Simulation summary

1. LaRh6Ge4 in P-6m2: r²SCAN PDOS(EF) of lanthanum 5d orbitals per eV per atom of La 0.32, PDOS(EF) of lanthanum 4f orbitals per eV per atom of La 0.044, PDOS(EF) of rhodium 4d orbitals per eV per atom of Rh 0.42, PDOS(EF) of germanium 4s orbitals per eV per atom of Ge 0.045, PDOS(EF) of germanium 4p orbitals per eV per atom of Ge 0.14